Calculated properties

## calcium gallium germanide (Ca₃Ga₄Ge₄) [C2/m, no. 12]
r2SCAN meta-GGA results
interband ε2 (0.5 eV): 39
interband ε2 (0.75 eV): 20
interband ε2 (1 eV): 19
interband ε2 (1.25 eV): 14
interband ε2 (1.5 eV): 14
interband ε2 (2 eV): 20

## gold gallium tin antimonide (Au₄GaSn₂Sb) [P2/m, no. 10]
r2SCAN meta-GGA results
interband ε2 (0.5 eV): 112
interband ε2 (0.75 eV): 47
interband ε2 (1 eV): 33
interband ε2 (1.25 eV): 23
interband ε2 (1.5 eV): 21
interband ε2 (2 eV): 22

## YHfPd₂ intermetallic [R3̄m, no. 166]
r2SCAN meta-GGA results
interband ε2 (3 eV): 10
interband ε2 (5 eV): 8.8

## Nb2VAlB8 [P6/mmm]
r2SCAN meta-GGA results
interband ε2 (0.5 eV): 63
interband ε2 (0.75 eV): 37
interband ε2 (1 eV): 24
interband ε2 (1.25 eV): 26
interband ε2 (1.5 eV): 25
interband ε2 (2 eV): 20

## Sc₃Ni intermetallic [Pnma, no. 62]
r2SCAN meta-GGA results
interband ε2 (3 eV): 13
interband ε2 (5 eV): 4.3

## SrAgInSn2 [I-4m2]
r2SCAN meta-GGA results
interband ε2 (0.5 eV): 56
interband ε2 (0.75 eV): 30
interband ε2 (1 eV): 22
interband ε2 (1.25 eV): 22
interband ε2 (1.5 eV): 23
interband ε2 (2 eV): 31

## platinum germanide (Pt₂Ge₃) [P2₁/m, no. 11]
r2SCAN meta-GGA results
interband ε2 (0.5 eV): 48
interband ε2 (0.75 eV): 38
interband ε2 (1 eV): 39
interband ε2 (1.25 eV): 31
interband ε2 (1.5 eV): 28
interband ε2 (2 eV): 20

## CoCrO4 [I41md]
r2SCAN+U results
interband ε2 (3 eV): 6.1
interband ε2 (5 eV): 7.8

## YMg₂Ag₃ intermetallic [P4/mmm, no. 123]
r2SCAN meta-GGA results
interband ε2 (0.5 eV): 100
interband ε2 (0.75 eV): 43
interband ε2 (1 eV): 21
interband ε2 (1.25 eV): 12
interband ε2 (1.5 eV): 10
interband ε2 (2 eV): 9.5

## ThNiIn [P-62m]
r2SCAN meta-GGA results
interband ε2 (0.5 eV): 48
interband ε2 (0.75 eV): 36
interband ε2 (1 eV): 39
interband ε2 (1.25 eV): 42
interband ε2 (1.5 eV): 29
interband ε2 (2 eV): 28

## Pd5SnP [P4/mmm]
r2SCAN meta-GGA results
interband ε2 (0.5 eV): 31
interband ε2 (0.75 eV): 30
interband ε2 (1 eV): 46
interband ε2 (1.25 eV): 25
interband ε2 (1.5 eV): 24
interband ε2 (2 eV): 25

## tantalum disulfide [C2/m, no. 12]
r2SCAN+rVV10 results
interband ε2 (0.5 eV): 8.2
interband ε2 (0.75 eV): 2.8
interband ε2 (1 eV): 12
interband ε2 (1.25 eV): 22
interband ε2 (1.5 eV): 18
interband ε2 (2 eV): 10